| crystal | space group | method | result |
|---|---|---|---|
| Sr2Au | Fm-3m | N12 | cell volume V 450.3 Å³; number of formula units Z 4 |
| Fe3Ag3Sb2 | P4mm | MACE-MPA-0 (machine-learned potential) | cell volume 137.4 Å³; number of atoms in the cell 8; volume per atom 17.18 Å³ |
| CdNbPt2 | P4/mmm | GGA-PBEsol | volume of the conventional unit cell 65.23 Å³; number of atoms in the cell 4 |
| K8TeSe3 | Pm-3m | PET-OMAD-S (machine-learned potential) | unit cell volume (12 atoms) 461.8 Å³; volume per atom 38.49 Å³ |
| Ag8Ga | I4/mmm | HSE | unit cell volume 315.6 Å³; number of atoms in the cell 18; volume per atom 17.53 Å³ |
| Mo2InSn3 | Fmm2 | PET-OMat-S (machine-learned potential) | volume of the conventional unit cell 507.7 Å³; number of formula units Z 4; volume per atom 21.16 Å³ |
| K2TaTcO5F | Cmmm | r²SCAN | unit-cell volume (40 atoms) 509.6 Å³ |
| BaCaSn2O6 | P4/mmm | MACE-MPA-0 (machine-learned potential) | volume of the unit cell 140.4 Å³; number of atoms in the cell 10 |
| PbB2ZrO6 | R-3 | r²SCAN | conventional cell volume (hexagonal axes) 372.7 Å³; number of atoms in the cell 30 |
| K6H4ClF | C2/m | SevenNet-0 (machine-learned potential) | volume of the conventional unit cell 586.1 Å³; number of formula units Z 2; volume per atom 24.42 Å³ |
| Al3GaS6 | Cm | GGA-PBEsol | unit-cell volume 475.0 Å³; number of formula units Z 2 |
| YIrO4 | P2/c | r²SCAN | cell volume V (Z = 2) 149.4 Å³ |
| LaPdZn | P-62m | r²SCAN | unit cell volume 196.2 Å³; number of atoms in the cell 9 |
| Mg2GaPN4 | Pc | r²SCAN | unit-cell volume 176.2 Å³; number of atoms in the cell 16; volume per atom 11.01 Å³ |
| Pb2Nb2O3(SeO3)4 | C2/c | PBE+D3 | cell volume (92 atoms) 1455 Å³; volume per atom 15.81 Å³ |
| ZnAlNOF6 | C2/m | r²SCAN | cell volume V 503.6 Å³; number of formula units Z 4 |
| trigonal tellurium | P3121 | GGA-PBEsol | volume of the unit cell (3 atoms) 95.15 Å³ |
| BeHfTe | P63/mmc | r²SCAN+rVV10 | unit cell volume 250.9 Å³; number of formula units Z 4 |
| LiTiWCo2As3 | P3m1 | r²SCAN | unit-cell volume 129.7 Å³; number of atoms in the cell 8 |
| MoP | P-6m2 | PET-MAD-S 1.6 (machine-learned potential) | unit cell volume 28.84 Å³; number of formula units Z 1; volume per atom 14.42 Å³ |
| Ba4SnGeBi4 | Cm | PET-OMat-S+D3(BJ) (machine-learned potential) | unit-cell volume (20 atoms) 752.4 Å³; volume per atom 37.62 Å³ |
| InGaNAs | P3m1 | GGA-PBE | cell volume V 78.83 Å³; number of formula units Z 1 |
| Al4As3PO16 | I-4 | GGA-PBE | cell volume V (48 atoms) 803.1 Å³ |
| Mg2PtLi | P63/mmc | PET-OMAD-S (machine-learned potential) | cell volume V 139.5 Å³; number of formula units Z 2 |